Computed values

formula  symmetry  theory  result
trigonal PdAu3Sn6  P3m1  PET-OMat-S (machine-learned potential)  conventional cell volume (10 atoms) 243.2 Å³
Mg7Al  P-6m2  PET-OMAD-S (machine-learned potential)  conventional cell volume 171.7 Å³; number of atoms in the cell 8; volume per atom 21.46 Å³
CdAt2  C2/m  LDA  conventional cell volume 445.6 Å³; number of formula units Z 4
trigonal MoVC  P3m1  r2SCAN  conventional cell volume 34.93 Å³; number of atoms in the cell 3; volume per atom 11.64 Å³
Sr3PbCu2O4F4  Amm2  r2SCAN  conventional cell volume 407.8 Å³; number of formula units Z 2; volume per atom 14.57 Å³
orthorhombic Cd2OSe  Cmc21  PET-OMat-S (machine-learned potential)  conventional cell volume (Z = 4) 340.7 Å³
B2 ScIr  Pm-3m  LDA  conventional cell volume 31.57 Å³; number of formula units Z 1
orthorhombic Li2CuO2  Immm  r2SCAN+U+rVV10  conventional cell volume (10 atoms) 96.10 Å³